Q: What does PBEsol give for GaOZr₃ (#63)?
A: The volume per atom is 16.5 Å³/atom.